At the r2SCAN + spin-orbit coupling level, electrons in Ca3Si3O8(OH)2 in P-1 shows a Seebeck coefficient at 900 K and a carrier concentration of 1e+18 cm⁻³ of -544 μV/K, a Seebeck coefficient at 900 K and a carrier concentration of 1e+19 cm⁻³ of -347 μV/K and a Seebeck coefficient at 900 K and a carrier concentration of 1e+20 cm⁻³ of -164 μV/K.
According to r2SCAN + spin-orbit coupling, n-type carriers in chalcopyrite MgSnSb2 (remark: The undoped crystal's own electrons and holes change the coefficient by 10 μV/K or more up to 10¹⁸ per cm³ at 900 K, and the second set's often at heavier doping and lower temperature too. Those values hang on the gap, and on giving electrons and holes the same relaxation time. r2SCAN usually makes a gap too narrow. HSE06 gives these bands a gap of 0.85 eV) has a Seebeck coefficient at 900 K and a carrier concentration of 1e+18 cm⁻³ of -361 μV/K, a Seebeck coefficient at 900 K and a carrier concentration of 1e+19 cm⁻³ of -427 μV/K, a Seebeck coefficient at 900 K and a carrier concentration of 1e+20 cm⁻³ of -257 μV/K and a Seebeck coefficient at 900 K and a carrier concentration of 1e+21 cm⁻³ of -111 μV/K.
At the r2SCAN + spin-orbit coupling level, holes in the valence band of Pb2ZrTiO6 in #160 shows a Seebeck coefficient at 900 K and a carrier concentration of 1e+18 cm⁻³ of 708 μV/K, a Seebeck coefficient at 900 K and a carrier concentration of 1e+19 cm⁻³ of 510 μV/K, a Seebeck coefficient at 900 K and a carrier concentration of 1e+20 cm⁻³ of 313 μV/K and a Seebeck coefficient at 900 K and a carrier concentration of 1e+21 cm⁻³ of 134 μV/K.
At the HSE06 + spin-orbit coupling level, electrons in Zn4Se3S in R3m shows a Seebeck coefficient at 900 K and a carrier concentration of 1e+18 cm⁻³ of -401 μV/K, a Seebeck coefficient at 900 K and a carrier concentration of 1e+19 cm⁻³ of -212 μV/K and a Seebeck coefficient at 900 K and a carrier concentration of 1e+20 cm⁻³ of -73 μV/K.
According to r2SCAN + spin-orbit coupling, holes in the valence band of ZnCN2 in #166 has a Seebeck coefficient at 900 K and a carrier concentration of 1e+18 cm⁻³ of 825 μV/K, a Seebeck coefficient at 900 K and a carrier concentration of 1e+19 cm⁻³ of 627 μV/K, a Seebeck coefficient at 900 K and a carrier concentration of 1e+20 cm⁻³ of 428 μV/K and a Seebeck coefficient at 900 K and a carrier concentration of 1e+21 cm⁻³ of 230 μV/K.
According to HSE06 + spin-orbit coupling, holes in the valence band of SrAg2F8 in #97 has a Seebeck coefficient at 900 K and a carrier concentration of 1e+18 cm⁻³ of 830 μV/K, a Seebeck coefficient at 900 K and a carrier concentration of 1e+19 cm⁻³ of 632 μV/K, a Seebeck coefficient at 900 K and a carrier concentration of 1e+20 cm⁻³ of 434 μV/K and a Seebeck coefficient at 900 K and a carrier concentration of 1e+21 cm⁻³ of 241 μV/K.
At the r2SCAN + spin-orbit coupling level, holes in the valence band of SrCa3Sn2 in #26 (remark: The undoped crystal's own electrons and holes change the coefficient by 10 μV/K or more up to 10¹⁸ per cm³ at 600 K and up to 10¹⁹ at 900 K, and the second set's often at heavier doping and lower temperature too. Those values, of which some even have their sign reversed, hang on the gap, and on giving electrons and holes the same relaxation time. r2SCAN usually makes a gap too narrow. HSE06 gives these bands a gap of 0.57 eV) shows a Seebeck coefficient at 900 K and a carrier concentration of 1e+18 cm⁻³ of -109 μV/K, a Seebeck coefficient at 900 K and a carrier concentration of 1e+19 cm⁻³ of 179 μV/K, a Seebeck coefficient at 900 K and a carrier concentration of 1e+20 cm⁻³ of 226 μV/K and a Seebeck coefficient at 900 K and a carrier concentration of 1e+21 cm⁻³ of 92 μV/K.
According to HSE06, n-type carriers in NaNdS2 in #166 has a Seebeck coefficient at 900 K and a carrier concentration of 1e+18 cm⁻³ of -672 μV/K, a Seebeck coefficient at 900 K and a carrier concentration of 1e+19 cm⁻³ of -474 μV/K, a Seebeck coefficient at 900 K and a carrier concentration of 1e+20 cm⁻³ of -279 μV/K and a Seebeck coefficient at 900 K and a carrier concentration of 1e+21 cm⁻³ of -113 μV/K.
At the HSE06 + spin-orbit coupling level, n-type carriers in beta-BaCu4S3 shows a Seebeck coefficient at 900 K and a carrier concentration of 1e+18 cm⁻³ of -479 μV/K, a Seebeck coefficient at 900 K and a carrier concentration of 1e+19 cm⁻³ of -317 μV/K and a Seebeck coefficient at 900 K and a carrier concentration of 1e+20 cm⁻³ of -143 μV/K.
According to r2SCAN + spin-orbit coupling, holes in the valence band of Cd2P3Cl in #15 has a Seebeck coefficient at 900 K and a carrier concentration of 1e+18 cm⁻³ of 659 μV/K, a Seebeck coefficient at 900 K and a carrier concentration of 1e+19 cm⁻³ of 461 μV/K, a Seebeck coefficient at 900 K and a carrier concentration of 1e+20 cm⁻³ of 270 μV/K and a Seebeck coefficient at 900 K and a carrier concentration of 1e+21 cm⁻³ of 112 μV/K.
According to HSE06 + spin-orbit coupling, n-type carriers in BaWO4 in #63 has a Seebeck coefficient at 900 K and a carrier concentration of 1e+18 cm⁻³ of -668 μV/K, a Seebeck coefficient at 900 K and a carrier concentration of 1e+19 cm⁻³ of -470 μV/K, a Seebeck coefficient at 900 K and a carrier concentration of 1e+20 cm⁻³ of -284 μV/K and a Seebeck coefficient at 900 K and a carrier concentration of 1e+21 cm⁻³ of -141 μV/K.
At the HSE06 + spin-orbit coupling level, electrons in CaGa2O4 in Ama2 shows a Seebeck coefficient at 900 K and a carrier concentration of 1e+18 cm⁻³ of -514 μV/K, a Seebeck coefficient at 900 K and a carrier concentration of 1e+19 cm⁻³ of -318 μV/K and a Seebeck coefficient at 900 K and a carrier concentration of 1e+20 cm⁻³ of -140 μV/K.
According to HSE06 + spin-orbit coupling, holes in PdSb2S4 in P21/c has a Seebeck coefficient at 900 K and a carrier concentration of 1e+18 cm⁻³ of 589 μV/K, a Seebeck coefficient at 900 K and a carrier concentration of 1e+19 cm⁻³ of 393 μV/K, a Seebeck coefficient at 900 K and a carrier concentration of 1e+20 cm⁻³ of 205 μV/K and a Seebeck coefficient at 900 K and a carrier concentration of 1e+21 cm⁻³ of 72 μV/K.
According to HSE06 + spin-orbit coupling, holes in the valence band of MgCdSn2P4 in #82 has a Seebeck coefficient at 900 K and a carrier concentration of 1e+18 cm⁻³ of 701 μV/K, a Seebeck coefficient at 900 K and a carrier concentration of 1e+19 cm⁻³ of 503 μV/K, a Seebeck coefficient at 900 K and a carrier concentration of 1e+20 cm⁻³ of 309 μV/K and a Seebeck coefficient at 900 K and a carrier concentration of 1e+21 cm⁻³ of 134 μV/K.
At the HSE06 + spin-orbit coupling level, holes in the valence band of SnGe2Si in #122 shows a Seebeck coefficient at 900 K and a carrier concentration of 1e+18 cm⁻³ of 499 μV/K, a Seebeck coefficient at 900 K and a carrier concentration of 1e+19 cm⁻³ of 399 μV/K, a Seebeck coefficient at 900 K and a carrier concentration of 1e+20 cm⁻³ of 218 μV/K and a Seebeck coefficient at 900 K and a carrier concentration of 1e+21 cm⁻³ of 86 μV/K.
According to HSE06 + spin-orbit coupling, holes in the valence band of PbZr3O4F6 in #225 has a Seebeck coefficient at 900 K and a carrier concentration of 1e+18 cm⁻³ of 606 μV/K, a Seebeck coefficient at 900 K and a carrier concentration of 1e+19 cm⁻³ of 409 μV/K, a Seebeck coefficient at 900 K and a carrier concentration of 1e+20 cm⁻³ of 218 μV/K and a Seebeck coefficient at 900 K and a carrier concentration of 1e+21 cm⁻³ of 74 μV/K.